{"compound": "AsO8Sc2V", "space_group": "I-4m2, No. 119", "system": "p-type conduction", "method": "r2SCAN with spin–orbit coupling", "peak thermoelectric power factor per relaxation time at room temperature [×10¹⁰ W/(m K² s)]": 10, "peak thermoelectric power factor per relaxation time at 600 K [×10¹⁰ W/(m K² s)]": 30, "peak thermoelectric power factor per relaxation time at 900 K [×10¹⁰ W/(m K² s)]": 43}
{"compound": "In2S4Te(1 0 1) surface", "space_group": "I4/m, No. 87", "system": "S-terminated, with In, S and Te beneath, from the bulk band edges", "method": "HSE06", "conduction band minimum below the vacuum level [eV]": 4.05}
{"compound": "zinc-blende ZnSe", "space_group": "F-43m", "system": "Cl on Se's site next to a vacancy of Zn", "method": "HSE06", "metastable transition level ε(-/0) measured from the VBM [eV]": 0.35, "metastable transition level ε(-/0) measured down from the CBM [eV]": 2.07}
{"compound": "Cl2FKMg", "space_group": "P4/mmm, No. 123", "method": "r2SCAN", "volume [A^3/atom]": 20.2}
{"compound": "Br2F3Pu2", "space_group": "C2/m, No. 12", "method": "r2SCAN", "volume [A^3/atom]": 20.0}
{"compound": "RbSeS2", "space_group": "P1", "method": "r2SCAN+rVV10 shifted to the HSE06 gap", "computed excess of the optical onset over the energy gap [eV]": 0.02, "direct absorption edge (α = 10 μm⁻¹) [eV]": 2.15, "ideal solar cell efficiency for a 0.5 μm thick absorber with direct absorption only [%]": 22.1}
{"compound": "PdSnTm", "space_group": "P-62m, No. 189", "method": "r2SCAN", "g(EF) [per eV per atom]": 0.33}
{"compound": "Ta3Ti2V3", "space_group": "Immm, No. 71", "system": "pressure: 20 GPa", "method": "r2SCAN", "near-Fermi-level density of states (DOS, window half-width ≈ 0.2 eV) [states/eV per atom]": 1.357}
{"compound": "Nb7Pt", "space_group": "R-3m, No. 166", "method": "r2SCAN", "computed band gap [eV]": 0.00}
{"compound": "GaInLi2O4", "space_group": "I-4, No. 82", "method": "SCAN+rVV10", "volume [A^3/atom]": 11.6}
{"compound": "Ba3SrTa2O9", "space_group": "P-3m1", "method": "HSE06+BSE", "Eb^exc of the direct-exciton ground state [eV]": 0.748, "E_opt (first bright exciton) [eV]": 4.569, "refractive index at 589 nm including excitonic effects": 2.144}
{"compound": "delafossite AgFeO2", "space_group": "R-3m", "system": "(01-12) surface, ending in O over AgFe, from the bulk band edges", "method": "HSE06", "valence band maximum below the vacuum level [eV]": 6.13}